First-principles data

GaIn2Sb2As (Imm2, #44); DFT (PBEsol); cell volume V (Z = 2) 363.5 Å³